PBEsol+DMFT gives Fe8P2Sb5As [Cm] a Sommerfeld constant of 109.97 mJ/(mol K²).
PBEsol+DMFT gives Cr2TaWN4 [P3m1] a Sommerfeld constant of 10.288 mJ/(mol K²).